Crystal & Space group & Method & Spin moment of Cu [μB] \\
\hline
Sr$_2$CuO$_2$Br$_2$ & I4/mmm, tetragonal & DFT (r2SCAN) & 0.50 \\